{"compound": "C5H6NO7V3", "space_group": "P21", "method": "r2SCAN+rVV10", "EFG tensor eigenvalue Vzz for N [×10²¹ V/m²]": 1.92, "N quadrupolar asymmetry parameter ηQ": 0.32, "magnitude of CQ(N) [MHz]": 0.948, "highest NQR transition frequency for N [MHz]": 0.786}
{"compound": "Li2TcF6", "space_group": "P-31m", "method": "r2SCAN meta-GGA", "EFG tensor eigenvalue Vzz for Li [×10²¹ V/m²]": -0.042, "Li quadrupolar asymmetry parameter ηQ": 0.00, "magnitude of CQ(Li) [MHz]": 0.041, "highest NQR transition frequency for Li [MHz]": 0.021, "EFG tensor eigenvalue Vzz for Tc [×10²¹ V/m²]": -0.66, "Tc quadrupolar asymmetry parameter ηQ": 0.00}
{"compound": "K2S6Y2Zr", "space_group": "C2/m", "method": "r2SCAN+rVV10", "EFG tensor eigenvalue Vzz for Zr [×10²¹ V/m²]": -1.05, "Zr quadrupolar asymmetry parameter ηQ": 0.22, "magnitude of CQ(Zr) [MHz]": 4.49, "highest NQR transition frequency for Zr [MHz]": 1.33}
{"compound": "CoLa4Te", "space_group": "C2/c", "method": "r2SCAN meta-GGA", "EFG tensor eigenvalue Vzz for Co [×10²¹ V/m²]": -9.52, "Co quadrupolar asymmetry parameter ηQ": 1, "magnitude of CQ(Co) [MHz]": 96.7, "highest NQR transition frequency for Co [MHz]": 18.5, "EFG tensor eigenvalue Vzz for Te [×10²¹ V/m²]": 1.58, "Te quadrupolar asymmetry parameter ηQ": 0.59}